At the DFT-r2SCAN level, MgO3Si [R-3] (on the lattice of MgGeO3) shows a computed band gap E_g of 5.49 eV. As measured, unstrained MgO3Si (enstatite, Pbca) has a band gap of 8.8 eV (300 K, normal-incidence specular reflectance).
At the r²SCAN and r²SCAN+rVV10 level, cinnabar-type HgTe shows a n_o of 3.627 and a n_c of 4.178. When HgTe (F-43m) is measured, the refractive index is 3.7.